Calculated properties

When triclinic C13H15N3O2 [P-1, triclinic] is calculated with r2SCAN+rVV10, the volume of the conventional unit cell is 566.9 Å³ and the number of formula units Z is 2.